First-principles data

Dy5Pd2In4 (Pbam) was studied in r²SCAN, where its ωp equals 2.78 eV, its RMS Fermi velocity equals 3.37 ×10⁵ m/s, its ρ·λ equals 24.3 ×10⁻¹⁶ Ω m², its lowest Drude plasma frequency equals 1.76 eV, its largest principal plasma frequency equals 3.85 eV and its best-axis ρλ equals 15.0 ×10⁻¹⁶ Ω m².
Mg3TiCo2 (#227) was studied in r²SCAN, where its ωp equals 2.04 eV, its RMS Fermi velocity equals 2.23 ×10⁵ m/s and its ρ·λ equals 28.6 ×10⁻¹⁶ Ω m².
CaPt4Al6 (#187) was studied in r²SCAN, where its ωp equals 5.00 eV, its RMS Fermi velocity equals 6.01 ×10⁵ m/s, its ρ·λ equals 13.9 ×10⁻¹⁶ Ω m², its lowest Drude plasma frequency equals 3.99 eV, its largest principal plasma frequency equals 6.57 eV and its best-axis ρλ equals 9.35 ×10⁻¹⁶ Ω m².
BaCa3Pt (P-1) was studied in r²SCAN+rVV10, where its ωp equals 2.04 eV, its RMS Fermi velocity equals 3.04 ×10⁵ m/s, its ρ·λ equals 38.5 ×10⁻¹⁶ Ω m², its lowest Drude plasma frequency equals 1.86 eV, its largest principal plasma frequency equals 2.25 eV and its best-axis ρλ equals 31.4 ×10⁻¹⁶ Ω m².
Within r²SCAN, Y2Sc4C3Bi3 (#15) is found to have an ωp of 2.99 eV, an RMS Fermi velocity of 4.76 ×10⁵ m/s, a ρ·λ of 31.1 ×10⁻¹⁶ Ω m², a lowest Drude plasma frequency of 0.86 eV, a largest principal plasma frequency of 3.67 eV and a best-axis ρλ of 21.4 ×10⁻¹⁶ Ω m².
Within r²SCAN, HfMnZn4 (#216) is found to have an ωp of 2.24 eV, an RMS Fermi velocity of 2.84 ×10⁵ m/s and a ρ·λ of 30.7 ×10⁻¹⁶ Ω m².
UCo4Sn (#216) was studied in r²SCAN, where its ωp equals 1.21 eV, its RMS Fermi velocity equals 0.80 ×10⁵ m/s, its ρ·λ equals 31.2 ×10⁻¹⁶ Ω m² and its transport spin polarisation equals -70 %.
Within r²SCAN, Y6AuZn5 (Cmmm) is found to have an ωp of 3.33 eV, an RMS Fermi velocity of 3.47 ×10⁵ m/s, a ρ·λ of 16.6 ×10⁻¹⁶ Ω m², a lowest Drude plasma frequency of 3.13 eV, a largest principal plasma frequency of 3.60 eV and a best-axis ρλ of 14.4 ×10⁻¹⁶ Ω m².
Within r²SCAN, V5Ru4Rh (#123) is found to have an ωp of 4.78 eV, an RMS Fermi velocity of 3.53 ×10⁵ m/s, a ρ·λ of 8.70 ×10⁻¹⁶ Ω m², a lowest Drude plasma frequency of 4.15 eV, a largest principal plasma frequency of 5.07 eV and a best-axis ρλ of 7.64 ×10⁻¹⁶ Ω m².
SrPdCuSb2 (#129) was studied in r²SCAN, where its ωp equals 4.02 eV, its RMS Fermi velocity equals 5.91 ×10⁵ m/s, its ρ·λ equals 19.4 ×10⁻¹⁶ Ω m², its lowest Drude plasma frequency equals 3.44 eV, its largest principal plasma frequency equals 4.29 eV and its best-axis ρλ equals 17.4 ×10⁻¹⁶ Ω m².
NiCu15 (#187) was studied in r²SCAN, where its ωp equals 6.35 eV, its RMS Fermi velocity equals 7.17 ×10⁵ m/s, its ρ·λ equals 9.73 ×10⁻¹⁶ Ω m², its lowest Drude plasma frequency equals 5.69 eV, its largest principal plasma frequency equals 7.49 eV and its best-axis ρλ equals 7.43 ×10⁻¹⁶ Ω m².
Ca3NbO6 (P21/c) was studied in r²SCAN, where its ωp equals 0.63 eV, its RMS Fermi velocity equals 0.98 ×10⁵ m/s, its ρ·λ equals 133 ×10⁻¹⁶ Ω m², its lowest Drude plasma frequency equals 0.50 eV, its largest principal plasma frequency equals 0.82 eV and its best-axis ρλ equals 85.0 ×10⁻¹⁶ Ω m².
Ti11Rh4Zn9 (#65) was studied in r²SCAN, where its ωp equals 1.89 eV, its RMS Fermi velocity equals 2.03 ×10⁵ m/s, its ρ·λ equals 32.0 ×10⁻¹⁶ Ω m², its lowest Drude plasma frequency equals 1.23 eV, its largest principal plasma frequency equals 2.38 eV and its best-axis ρλ equals 22.7 ×10⁻¹⁶ Ω m².
Within r²SCAN, Ra2EuB6O12 (#148) is found to have an ωp of 0.33 eV, an RMS Fermi velocity of 1.39 ×10⁵ m/s, a lowest Drude plasma frequency of 0.31 eV, a largest principal plasma frequency of 0.38 eV, a best-axis ρλ of 965 ×10⁻¹⁶ Ω m² and a transport spin polarisation of 61 %.
Within r²SCAN, Sr3Zn9In2 (#71) is found to have an ωp of 4.33 eV, an RMS Fermi velocity of 5.85 ×10⁵ m/s, a ρ·λ of 16.7 ×10⁻¹⁶ Ω m², a lowest Drude plasma frequency of 4.03 eV, a largest principal plasma frequency of 4.65 eV and a best-axis ρλ of 15.2 ×10⁻¹⁶ Ω m².
Ag2Au5Al (#55) was studied in r²SCAN, where its ωp equals 6.54 eV, its RMS Fermi velocity equals 10.2 ×10⁵ m/s, its ρ·λ equals 12.3 ×10⁻¹⁶ Ω m², its lowest Drude plasma frequency equals 5.99 eV, its largest principal plasma frequency equals 7.18 eV and its best-axis ρλ equals 10.7 ×10⁻¹⁶ Ω m².
Within r²SCAN, RuRh4Pd (#123) is found to have an ωp of 7.45 eV, an RMS Fermi velocity of 4.69 ×10⁵ m/s, a ρ·λ of 4.50 ×10⁻¹⁶ Ω m², a lowest Drude plasma frequency of 6.35 eV, a largest principal plasma frequency of 7.94 eV and a best-axis ρλ of 3.97 ×10⁻¹⁶ Ω m².
Ru2Ge (Pnma) was studied in r²SCAN, where its ωp equals 3.43 eV, its RMS Fermi velocity equals 2.79 ×10⁵ m/s, its ρ·λ equals 13.0 ×10⁻¹⁶ Ω m², its lowest Drude plasma frequency equals 2.66 eV, its largest principal plasma frequency equals 4.35 eV and its best-axis ρλ equals 8.67 ×10⁻¹⁶ Ω m².
Within r²SCAN, Sc3RhGa2 (P4/mmm) is found to have an ωp of 3.93 eV, an RMS Fermi velocity of 4.91 ×10⁵ m/s, a ρ·λ of 16.5 ×10⁻¹⁶ Ω m², a lowest Drude plasma frequency of 3.62 eV, a largest principal plasma frequency of 4.07 eV and a best-axis ρλ of 15.0 ×10⁻¹⁶ Ω m².
Within r²SCAN, AuGaSn3 (#15) is found to have an ωp of 4.39 eV, an RMS Fermi velocity of 6.43 ×10⁵ m/s, a ρ·λ of 17.8 ×10⁻¹⁶ Ω m², a lowest Drude plasma frequency of 3.86 eV, a largest principal plasma frequency of 4.72 eV and a best-axis ρλ of 15.5 ×10⁻¹⁶ Ω m².
Na2MgIrO4 (#10) was studied in r²SCAN, where its ωp equals 0.76 eV, its RMS Fermi velocity equals 0.98 ×10⁵ m/s, its ρ·λ equals 95.0 ×10⁻¹⁶ Ω m², its lowest Drude plasma frequency equals 0.39 eV, its largest principal plasma frequency equals 0.98 eV and its best-axis ρλ equals 65.9 ×10⁻¹⁶ Ω m².
Within r²SCAN, ordered Hf0.5Ti0.5Au3 (#25) is found to have an ωp of 3.87 eV, an RMS Fermi velocity of 5.01 ×10⁵ m/s, a ρ·λ of 17.3 ×10⁻¹⁶ Ω m², a lowest Drude plasma frequency of 3.21 eV, a largest principal plasma frequency of 4.58 eV and a best-axis ρλ of 12.2 ×10⁻¹⁶ Ω m².
VMoRu (#129) was studied in r²SCAN, where its ωp equals 4.85 eV, its RMS Fermi velocity equals 4.44 ×10⁵ m/s, its ρ·λ equals 10.0 ×10⁻¹⁶ Ω m², its lowest Drude plasma frequency equals 4.38 eV, its largest principal plasma frequency equals 5.07 eV and its best-axis ρλ equals 8.95 ×10⁻¹⁶ Ω m².
Within r²SCAN, Mn4GeSe8 (R-3m) is found to have an ωp of 2.22 eV, an RMS Fermi velocity of 3.34 ×10⁵ m/s, a ρ·λ of 36.0 ×10⁻¹⁶ Ω m², a lowest Drude plasma frequency of 2.18 eV, a largest principal plasma frequency of 2.29 eV and a best-axis ρλ of 32.8 ×10⁻¹⁶ Ω m².
AgZnGa4 (#13) was studied in r²SCAN, where its ωp equals 7.30 eV, its RMS Fermi velocity equals 10.3 ×10⁵ m/s, its ρ·λ equals 10.4 ×10⁻¹⁶ Ω m², its lowest Drude plasma frequency equals 6.29 eV, its largest principal plasma frequency equals 8.17 eV and its best-axis ρλ equals 8.82 ×10⁻¹⁶ Ω m².
La4CoSb (#11) was studied in r²SCAN, where its ωp equals 1.68 eV, its RMS Fermi velocity equals 2.28 ×10⁵ m/s, its ρ·λ equals 41.8 ×10⁻¹⁶ Ω m², its lowest Drude plasma frequency equals 1.23 eV, its largest principal plasma frequency equals 2.02 eV and its best-axis ρλ equals 29.9 ×10⁻¹⁶ Ω m².
Within r²SCAN, Pt2RhGa (#123) is found to have an ωp of 5.64 eV, an RMS Fermi velocity of 5.20 ×10⁵ m/s, a ρ·λ of 8.33 ×10⁻¹⁶ Ω m², a lowest Drude plasma frequency of 5.10 eV, a largest principal plasma frequency of 5.90 eV and a best-axis ρλ of 7.82 ×10⁻¹⁶ Ω m².
Within r²SCAN, Mn2PtAl (#119) is found to have an ωp of 2.01 eV, an RMS Fermi velocity of 2.22 ×10⁵ m/s, a ρ·λ of 29.7 ×10⁻¹⁶ Ω m², a lowest Drude plasma frequency of 2.00 eV, a largest principal plasma frequency of 2.01 eV and a best-axis ρλ of 28.5 ×10⁻¹⁶ Ω m².
Hf2Ga2Al (#12) was studied in r²SCAN, where its ωp equals 3.44 eV, its RMS Fermi velocity equals 4.45 ×10⁵ m/s, its ρ·λ equals 19.6 ×10⁻¹⁶ Ω m², its lowest Drude plasma frequency equals 2.70 eV, its largest principal plasma frequency equals 4.23 eV and its best-axis ρλ equals 13.5 ×10⁻¹⁶ Ω m².
Hf2NiC (Cmcm) was studied in r²SCAN, where its ωp equals 4.19 eV, its RMS Fermi velocity equals 4.90 ×10⁵ m/s, its ρ·λ equals 15.1 ×10⁻¹⁶ Ω m², its lowest Drude plasma frequency equals 2.12 eV, its largest principal plasma frequency equals 5.02 eV and its best-axis ρλ equals 11.1 ×10⁻¹⁶ Ω m².
Zr3Rh2IrAl3 (#189) was studied in r²SCAN, where its ωp equals 3.61 eV, its RMS Fermi velocity equals 3.72 ×10⁵ m/s, its ρ·λ equals 15.3 ×10⁻¹⁶ Ω m², its lowest Drude plasma frequency equals 2.75 eV, its largest principal plasma frequency equals 4.90 eV and its best-axis ρλ equals 9.17 ×10⁻¹⁶ Ω m².
WMn8Ru3 (#156) was studied in r²SCAN, where its ωp equals 1.46 eV, its RMS Fermi velocity equals 1.15 ×10⁵ m/s, its ρ·λ equals 29.9 ×10⁻¹⁶ Ω m², its lowest Drude plasma frequency equals 1.04 eV, its largest principal plasma frequency equals 1.63 eV and its best-axis ρλ equals 24.5 ×10⁻¹⁶ Ω m².